Computed values

Task: estimate the PET-OMAD-S (machine-learned potential) result for trigonal Ga2BP3 (P3m1, No. 156).
Answer: softest optical mode frequency at q = 0 (negative if unstable) 73.38 1/cm, orientation-averaged linear thermal expansion coefficient αL(300 K) 4.260 10⁻⁶/K, CTE perpendicular to c at 300 K 5.240 10⁻⁶/K, CTE ∥ c at 300 K 2.301 10⁻⁶/K, Grüneisen parameter at 300 K 0.629 and constant-pressure heat capacity at 300 K 122.16 J/(mol K)

Task: estimate the r2SCAN result for Nb2MoRu (P4/mmm).
Answer: softest optical mode frequency at q = 0 (negative if unstable) 148.8 1/cm, orientation-averaged linear thermal expansion coefficient αL(300 K) 5.559 10⁻⁶/K, CTE perpendicular to c at 300 K 5.123 10⁻⁶/K, CTE ∥ c at 300 K 6.430 10⁻⁶/K, Grüneisen parameter at 300 K 1.667 and constant-pressure heat capacity at 300 K 95.00 J/(mol K)

Q: What does r2SCAN give for ScTaO4 (P21/c)?
A: The softest optical mode frequency at q = 0 (negative if unstable) is 79.05 1/cm, the orientation-averaged linear thermal expansion coefficient αL(300 K) is 4.434 10⁻⁶/K, the Grüneisen parameter at 300 K is 1.075, the constant-pressure heat capacity at 300 K is 113.34 J/(mol K) and the entropy S at T = 298.15 K is 109.26 J/(mol K).

Q: What does PBEsol give for tetragonal AgAl3As2Se2 (P-4m2, No. 115)?
A: The softest optical mode frequency at q = 0 (negative if unstable) is 36.60 1/cm, the orientation-averaged linear thermal expansion coefficient αL(300 K) is 3.965 10⁻⁶/K, the Grüneisen parameter at 300 K is 0.495, the constant-pressure heat capacity at 300 K is 181.44 J/(mol K) and the entropy S at T = 298.15 K is 263.12 J/(mol K).

Task: estimate the PBEsol result for tetragonal ordered PbS0.25Se0.75 (P4/mmm, No. 123).
Answer: softest optical mode frequency at q = 0 (negative if unstable) 12.69 1/cm, orientation-averaged linear thermal expansion coefficient αL(300 K) 20.18 10⁻⁶/K, CTE perpendicular to c at 300 K 17.53 10⁻⁶/K, CTE ∥ c at 300 K 25.48 10⁻⁶/K, Grüneisen parameter at 300 K 2.306 and constant-pressure heat capacity at 300 K 51.00 J/(mol K)

Q: What does r2SCAN give for tetragonal MgHfGa2 (P4/mmm, No. 123)?
A: The softest optical mode frequency at q = 0 (negative if unstable) is 122.0 1/cm, the orientation-averaged linear thermal expansion coefficient αL(300 K) is 12.92 10⁻⁶/K, the CTE perpendicular to c at 300 K is 15.95 10⁻⁶/K, the CTE ∥ c at 300 K is 6.877 10⁻⁶/K, the Grüneisen parameter at 300 K is 1.658 and the constant-pressure heat capacity at 300 K is 96.48 J/(mol K).

Q: What does r2SCAN give for BaSe3 (Cmcm)?
A: The softest optical mode frequency at q = 0 (negative if unstable) is 46.52 1/cm, the orientation-averaged linear thermal expansion coefficient αL(300 K) is 23.75 10⁻⁶/K, the Grüneisen parameter at 300 K is 1.203, the constant-pressure heat capacity at 300 K is 98.96 J/(mol K) and the entropy S at T = 298.15 K is 184.04 J/(mol K).

Q: What does PET-OMAD-S (machine-learned potential) give for rhombohedral ordered Mg0.5Cd0.5O (R-3m, No. 166)?
A: The softest optical mode frequency at q = 0 (negative if unstable) is 155.5 1/cm, the orientation-averaged linear thermal expansion coefficient αL(300 K) is 12.31 10⁻⁶/K, the CTE perpendicular to c at 300 K is 22.71 10⁻⁶/K, the CTE ∥ c at 300 K is -8.499 10⁻⁶/K, the Grüneisen parameter at 300 K is 1.711 and the constant-pressure heat capacity at 300 K is 42.62 J/(mol K).